{"formula": "anatase (titanium(IV) oxide)", "case": "at 2.5 GPa", "xc": "GW (G0W0 from PBE)", "calculated minimum direct band gap [eV]": 3.978, "observed": "TiO2 (anatase, I41/amd) at ambient pressure: smallest direct gap 3.5 eV"}